{"compound": "SrV2O5", "space_group": "Pmmn, No. 59", "method": "DFT-HSE06", "Λ50 at 300 K (phonon BTE, HSE06) [nm]": 24.1, "HSE06-BTE ratio of four-phonon to total scattering for heat-conducting modes at T = 300 K [%]": 6.1}